rhombohedral titanium tungsten carbide Ti₃WC₄ (space group R-3m) / DFT (PBEsol) / ω_log 26.5 meV / λ_L (clean limit) 57 nm / ξ_0 (clean limit) 106 nm / superconducting gap anisotropy on the Fermi surface 71 % / twice the first moment of the Eliashberg function α²F(ω) 1120 meV²
hexagonal barium platinum antimonide BaPtSb (space group P6₃/mmc) / DFT (PBEsol) / ω_log 7.4 meV / λ_L (clean limit) 63 nm / ξ_0 (clean limit) 85 nm / superconducting gap anisotropy on the Fermi surface 53 % / twice the first moment of the Eliashberg function α²F(ω) 71 meV²
cubic C₃NTh₄ (space group Pm-3m) / DFT (PBEsol) / ω_log 29.0 meV / λ_L (clean limit) 68 nm / ξ_0 (clean limit) 45 nm / superconducting gap anisotropy on the Fermi surface 26 % / twice the first moment of the Eliashberg function α²F(ω) 778 meV²
cubic CaRh₂ intermetallic (space group Fd-3m) / DFT (PBEsol) / ω_log 11.5 meV / λ_L (clean limit) 71 nm / ξ_0 (clean limit) 8 nm / superconducting gap anisotropy on the Fermi surface 16 % / twice the first moment of the Eliashberg function α²F(ω) 261 meV²
ScMoC2 (space group R-3m) / DFT (PBEsol) / ω_log 25.7 meV / λ_L (clean limit) 59 nm / ξ_0 (clean limit) 22 nm / superconducting gap anisotropy on the Fermi surface 47 % / twice the first moment of the Eliashberg function α²F(ω) 1563 meV²
tetragonal barium rhodium phosphide BaRh₂P₂ (space group I4/mmm) / DFT (PBEsol) / ω_log 17.1 meV / λ_L (clean limit) 56 nm / ξ_0 (clean limit) 415 nm / superconducting gap anisotropy on the Fermi surface 94 % / twice the first moment of the Eliashberg function α²F(ω) 275 meV²
L12 TiAl3 (space group Pm-3m) / r2SCAN meta-GGA / ω_log 28.7 meV / r2SCAN-calculated λ × mean-squared phonon energy 323 meV²
AlB2-type B₂Zr / DFT (PBEsol) / ω_log 45.7 meV / twice the first moment of the Eliashberg function α²F(ω) 376 meV²
LiTiSi (space group P4/nmm) / DFT (PBEsol) / ω_log 24.8 meV / twice the first moment of the Eliashberg function α²F(ω) 275 meV²
orthorhombic NaGa₂ intermetallic (space group Imma) / DFT (PBEsol) / ω_log 9.7 meV / λ_L (clean limit) 57 nm / ξ_0 (clean limit) 111 nm / superconducting gap anisotropy on the Fermi surface 22 % / twice the first moment of the Eliashberg function α²F(ω) 142 meV²
rock-salt NTh / DFT (PBEsol) / ω_log 23.7 meV / λ_L (clean limit) 36 nm / ξ_0 (clean limit) 612 nm / superconducting gap anisotropy on the Fermi surface 43 % / twice the first moment of the Eliashberg function α²F(ω) 430 meV²
tetragonal AsLiMoSi (space group P4/nmm) / DFT (PBEsol) / ω_log 21.1 meV / twice the first moment of the Eliashberg function α²F(ω) 181 meV²
CInTi₂ MAX phase / DFT (PBEsol) / ω_log 30.7 meV / twice the first moment of the Eliashberg function α²F(ω) 206 meV²
RhPdPbSb (space group P3m1) / DFT (PBEsol) / ω_log 5.8 meV / λ_L (clean limit) 39 nm / ξ_0 (clean limit) 827 nm / twice the first moment of the Eliashberg function α²F(ω) 67 meV²
orthorhombic ZrSn₂ intermetallic (space group Fddd) / DFT (PBEsol) / ω_log 14.2 meV / twice the first moment of the Eliashberg function α²F(ω) 70 meV²